Simulation summary

| compound | space group | method | result |
|---|---|---|---|
| SrZn<sub>2</sub>N<sub>2</sub> | P-3m1 | HSE06 | cell volume V 67.20 Å³; number of atoms in the cell 5 |
| Sn3CGe2 | I-4m2 | PBEsol | cell volume V (12 atoms) 285.3 Å³ |